First-principles data

Formula & Space group & Theory & Remark & Result \\
\hline
Ni3Cu & I4/mmm & r²SCAN & - & unit cell volume (8 atoms) 85.66 Å³; volume per atom 10.71 Å³ \\
In6GaAs7 & R3m & PBEsol+D3 & - & unit cell volume (hexagonal axes, 42 atoms) 1152 Å³ \\
Hg2SnF6 & C2/m & r2SCAN+rVV10 & - & unit cell volume 288.9 Å³; number of atoms in the cell 18 \\
Ba3Fe2PbO9 & P-3m1 & GGA-PBEsol & not the ground state & unit cell volume (Z = 1) 196.1 Å³ \\
Ba6Zn2HgIn3 & Immm & r²SCAN & - & unit cell volume (Z = 2) 888.1 Å³ \\
Sr2CaCd & P4/mmm & r²SCAN & - & unit cell volume (Z = 1) 165.0 Å³; volume per atom 41.25 Å³ \\
Sn5Si3 & Cm & r²SCAN & - & unit cell volume 465.3 Å³; number of formula units Z 2 \\
GaAsO4 & I-4 & DFT-LDA & - & unit cell volume (Z = 2) 186.7 Å³; volume per atom 15.56 Å³ \\
L12 Cu3Ag & - & GGA-PBEsol & - & unit cell volume 50.90 Å³; number of atoms in the cell 4 \\
ordered Cs2CdGe0.5Si0.5Te4 & Cc & r2SCAN+rVV10 & - & unit cell volume (64 atoms) 2612 Å³ \\
KHgCl3 & Pm-3m & GGA-PBE & - & unit cell volume 152.2 Å³; number of formula units Z 1; volume per atom 30.44 Å³ \\
AgCuPt & F-43m & revPBE & - & unit cell volume 212.3 Å³; number of formula units Z 4 \\
scheelite-type YAsO4 & - & r²SCAN & - & unit cell volume (24 atoms) 279.8 Å³; volume per atom 11.66 Å³ \\
SrAs4O6Br2 & I4/mmm & HSE06+D3(BJ) & - & unit cell volume 384.7 Å³; number of formula units Z 2; volume per atom 14.79 Å³ \\
YAl3P2N2 & Cm & GGA-PBE & - & unit cell volume (16 atoms) 267.7 Å³ \\
Ruddlesden–Popper Sr3V2O7 & I4/mmm & HSE & - & unit cell volume 298.6 Å³; number of atoms in the cell 24; volume per atom 12.44 Å³ \\
UTa2NbC4 & R-3m & r²SCAN & - & unit cell volume (hexagonal axes) 287.5 Å³; number of formula units Z 3 \\
Nb3Mn8Rh & P3m1 & r²SCAN & - & unit cell volume 172.7 Å³; number of atoms in the cell 12 \\
AlIn2Ga5As7Sb & Pm & GGA-PBEsol & - & unit cell volume 399.5 Å³; number of formula units Z 1; volume per atom 24.97 Å³ \\
Y5Al3O12 & P-1 & MACE-MPA-0 (machine-learned potential) & - & unit cell volume (Z = 1) 231.2 Å³; volume per atom 11.56 Å³ \\
CsSc3O5 & Cmcm & r²SCAN & - & unit cell volume 558.7 Å³; number of atoms in the cell 36; volume per atom 15.52 Å³ \\
CrTa4NbB6 & P2/m & HISS & - & unit cell volume 136.3 Å³; number of formula units Z 1 \\
LaSc5Ru6 & Immm & r²SCAN & - & unit cell volume (Z = 2) 408.7 Å³ \\
Ti3Pd4As4 & Pm & r²SCAN & - & unit cell volume 183.5 Å³; number of formula units Z 1 \\
Dy(OH)3 & P63/m & r²SCAN & - & unit cell volume 174.7 Å³; number of atoms in the cell 14; volume per atom 12.48 Å³ \\
VSn2 & P6422 & GGA-PBEsol & - & unit cell volume (9 atoms) 171.7 Å³ \\
TaSi4C5 & P3m1 & r²SCAN & - & unit cell volume (10 atoms) 111.1 Å³; volume per atom 11.11 Å³ \\
α-GaO(OH) & - & r²SCAN & - & unit cell volume 131.7 Å³; number of atoms in the cell 16; volume per atom 8.230 Å³ \\
4H-SiC & P63mc & MACE-MPA-0 (machine-learned potential) & - & unit cell volume 84.64 Å³; number of atoms in the cell 8 \\
BTaO4 & F-43m & AM05 & - & unit cell volume 440.8 Å³; number of formula units Z 4; volume per atom 18.36 Å³ \\
ordered V3Sn0.75Ge0.25 & Pmmm & r²SCAN & - & unit cell volume 238.1 Å³; number of atoms in the cell 16 \\
Sr2MgI6 & C2/m & rev-vdW-DF2 & - & unit cell volume (18 atoms) 751.3 Å³ \\